Q: What does DFT-r2SCAN give for ZrSm₂S₅ (Pnma, #62)?
A: The root-mean-square displacement of Sm along one axis at 0 K is 0.034 Å, the root-mean-square displacement of Zr along one axis at 0 K is 0.037 Å and the root-mean-square displacement of S along one axis at 0 K is 0.049 Å.

Q: What does r²SCAN with spin–orbit coupling give for Ag₃YSe₃ (R3̄, #148) (remark: The undoped crystal's own electrons and holes change the coefficient by 10 μV/K or more up to 10¹⁸ per cm³ at 900 K, and the second set's often at heavier doping and lower temperature too. Those values hang on the gap, and on giving electrons and holes the same relaxation time. r2SCAN usually makes a gap too narrow. HSE06 gives these bands a gap of 1.49 eV)?
A: The relaxation-time-normalized electrical conductivity of the undoped crystal at 600 K is 0.00018 ×10¹⁸ per Ω m s and the relaxation-time-normalized electrical conductivity of the undoped crystal at 900 K is 0.010 ×10¹⁸ per Ω m s.

Task: estimate the DFT-r2SCAN result for NbSiAs (P4/nmm, #129).
Answer: elastic modulus c11 303 GPa, elastic modulus c12 88.5 GPa, elastic modulus c13 84.3 GPa, elastic modulus c33 317 GPa, elastic modulus c44 80.3 GPa and elastic modulus c66 148 GPa

Task: estimate the DFT-r2SCAN result for Ga₈Rh₄Ca (I4/mmm, #139).
Answer: mean atomic volume 15.7 Å3/atom

Task: estimate the DFT-r2SCAN result for Rb2PbP4O12 (I-4).
Answer: convex hull distance ΔE_hull 0.0 meV/atom, energy of cohesion 5.07 eV/atom, density ρ 3.84 g/cm^3 and formation energy per atom including spin-orbit coupling -2.314 eV/atom

Q: What does r²SCAN+rVV10 give for UCr₂Ba₄S₉ (P321, #150)?
A: The occupied U 5f band center relative to the valence band maximum is -0.88 eV, the S 3p electron count per atom (filled states) is 5.0 and the occupied S 3p band center relative to the valence band maximum is -2.81 eV.

Task: estimate the HSE06 with spin–orbit coupling result for holes in Mg4Te3S (Pmm2).
Answer: Seebeck coefficient at room temperature and a carrier concentration of 1e+18 cm⁻³ 543 uV/K, Seebeck coefficient at room temperature and a carrier concentration of 1e+19 cm⁻³ 344 uV/K, Seebeck coefficient at room temperature and a carrier concentration of 1e+20 cm⁻³ 148 uV/K and Seebeck coefficient at room temperature and a carrier concentration of 1e+21 cm⁻³ 20 uV/K

Task: estimate the DFT-HSE06 result for NbRu (P4/nmm).
Answer: average DOS within approximately ±0.2 eV of the Fermi level 0.533 states/eV per atom and average electron speed at the Fermi level 5.122 10⁵ m/s

Task: estimate the DFT (LDA) result for AgIrS2 (P-3m1) (remark: doubtful: it relaxed to a cell whose proportions differ from the given one's by over 8%).
Answer: ΔEf -0.28 eV/atom

Q: What does DFT-r2SCAN give for CrMoLa₂C₃ (Cm, #8)?
A: The La-5d N(EF) per eV per La atom is 0.47, the La-4f N(EF) per eV per La atom is 0.092, the Mo-4d N(EF) per eV per Mo atom is 0.94, the Cr-3d N(EF) per eV per Cr atom is 0.93 and the C-2p N(EF) per eV per C atom is 0.15.

Q: What does BEEF-vdW give for the (110) surface plane of SnPd₇P₂ (Fmmm, #69) (7.9 Å thin film) (remark: doubtful: it includes the strain energy of another functional's geometry)?
A: The surface energy σ is 1.05 J/m2.

Q: What does r²SCAN with spin–orbit coupling give for conduction electrons in PdLaSb (P6₃/mmc, #194) (remark: The undoped crystal's own electrons and holes change the coefficient by 10 μV/K or more up to 10²¹ per cm³ at 300 K, up to 10²¹ at 600 K and up to 10²¹ at 900 K, and the second set's often at heavier doping and lower temperature too. Those values, of which some even have their sign reversed, hang on the overlap, and on giving electrons and holes the same relaxation time)?
A: The Seebeck coefficient at 900 K and a carrier concentration of 1e+18 cm⁻³ is 2 uV/K, the Seebeck coefficient at 900 K and a carrier concentration of 1e+19 cm⁻³ is 1 uV/K and the Seebeck coefficient at 900 K and a carrier concentration of 1e+21 cm⁻³ is -73 uV/K.

Task: estimate the r²SCAN+rVV10 result for ZnAg₂Cl₅ (C2/c, #15).
Answer: mean Ag Bader volume 19.0 Å3, mean Zn Bader volume 12.6 Å3 and mean Cl Bader volume 29.2 Å3

Task: estimate the DFT-HSE06 result for Si-site P in alpha-quartz silica (remark: shallow levels aren't counted).
Answer: upper limit of the stable charge-state range 1 e and lowest stable charge state -1 e

Q: What does DFT-r2SCAN give for BSO₄F (R3, #146)?
A: The ΔEf is -1.87 eV/atom.

Q: What does DFT-r2SCAN give for YHfCu (I4/mmm)?
A: The Drude plasma energy ħΩ_p is 1.58 eV, the Fermi-surface rms average of vF is 2.43 ×10⁵ m/s, the electrical resistivity times electron MFP is 52.0 ×10⁻¹⁶ Ω m², the minimum plasma energy ħω_p is 1.44 eV, the plasma frequency along the direction where it is highest is 1.64 eV and the figure of merit ρλ along the optimal transport axis is 47.1 ×10⁻¹⁶ Ω m².

In the lab, Fe0.6Rh0.4 (alloy) shows a saturation moment per atom of 2.26 μB (0 K).
Q: What does DFT-r2SCAN give for Fe3Rh2 (R-3m)?
A: The total magnetic moment per atom is 2.25 μB/atom.

When GeS2 (phase not stated) is measured, the formation enthalpy is -125.4 kJ/mol, or -0.4332 eV/atom (298 K).
Task: estimate the optB88-vdW result for GeS2 (P42/nmc) (remark: doubtful: it includes the strain energy of another functional's geometry).
Answer: ΔEf -0.41 eV/atom

Q: What does DFT-r2SCAN give for Ge5Te6 (R-3m)?
A: The density ρ is 6.15 g/cm^3, the energy relative to competing phases is 40 meV/atom, the energy of cohesion is 3.02 eV/atom and the Fermi-level density of states is 0.59 per eV per atom.

Q: What does DFT-r2SCAN give for Th3Ni5 (P-62m)?
A: The dNN(Ni–Ni) is 2.63 Å and the nearest-neighbour Th–Ni distance is 2.81 Å.

Task: estimate the DFT-r2SCAN result for GaZnAu₅ (Cmcm, #63).
Answer: R(450 nm) 62 %, R(550 nm) 66 %, R(633 nm) 71 % and R(650 nm) 72 %

Q: What does DFT-r2SCAN give for La8PdGa2 (C2/m)?
A: The Drude plasma energy ħΩ_p is 2.07 eV, the Fermi-surface rms average of vF is 2.64 ×10⁵ m/s, the electrical resistivity times electron MFP is 32.0 ×10⁻¹⁶ Ω m², the minimum plasma energy ħω_p is 1.72 eV, the plasma frequency along the direction where it is highest is 2.27 eV and the figure of merit ρλ along the optimal transport axis is 27.8 ×10⁻¹⁶ Ω m².

Q: What does DFT-r2SCAN give for NbMnFeAl (F-43m) (remark: metallic, and in good metals electrons carry most of the heat)?
A: The ratio of bulk to shear moduli (K/G) is 2.15, the longitudinal speed of sound is 5.94 km s⁻¹, the transverse speed of sound is 3.18 km s⁻¹, the mean sound velocity vm is 3.55 km s⁻¹, the ΘD is 434 K and the minimum lattice thermal conductivity κ_min is 1.2 W m-1 K-1.

Task: estimate the r²SCAN+rVV10 result for monoclinic Ga₂O₃(100) covered by NdRhO₃(011).
Answer: work per unit area to separate the interface into two free surfaces 1.32 J/m2, d_min (film–substrate) 1.90 Å and potential step due to the interface dipole -0.985 eV

Task: estimate the rVV10 result for HgNO2 (P21/c) (at 3 GPa) (remark: without LO-TO splitting).
Answer: highest optical phonon frequency at Γ 1356 cm-1

Task: estimate the r²SCAN+rVV10 result for NiMnTi₂GeSi (Pmn2₁, #31).
Answer: bulk modulus K 154 GPa

Q: What does DFT-r2SCAN give for Sr2GaSbO6 (I4/m)?
A: The ωLO,max is 754 cm-1.

Task: estimate the DFT-r2SCAN result for Nb₅Ca₃Ba₈O₂₄ (I4/mmm, #139).
Answer: calculated band gap 0.00 eV

Q: What does DFT-HSE06 give for Sb-site W in SmSr₂SbO₆ (P2₁/c, #14) (remark: 4f levels left out)?
A: The (0/+) defect level above the top of the valence band is 3.98 eV, the (0/+) defect level below the bottom of the conduction band is 1.65 eV, the (-/0) defect level above the top of the valence band is 4.52 eV and the (-/0) defect level below the bottom of the conduction band is 1.11 eV.

Q: What does HSE06 with spin–orbit coupling give for holes in Ag3TaS4 (P-43m)?
A: The maximum power factor per unit relaxation time (PF/τ) at room temperature is 17 ×10¹⁰ W/(m K² s), the maximum power factor per unit relaxation time (PF/τ) at 600 K is 42 ×10¹⁰ W/(m K² s) and the maximum power factor per unit relaxation time (PF/τ) at 900 K is 61 ×10¹⁰ W/(m K² s).

Q: What does DFT-r2SCAN give for Al₇Zn₂Sr₃ (R3̄m, #166)?
A: The CIE 1976 lightness is 84, the redness (a*) is -1, the colour coordinate b* is 2 and the C* (CIELAB color) is 3.

Q: What does r²SCAN with the coupling to phonons give for antiperovskite InLa₃O (spin-orbit: if heavy)?
A: The linear specific heat coefficient γel (r2SCAN, incl. any SOC correction) is 7.92 mJ/(mol K²).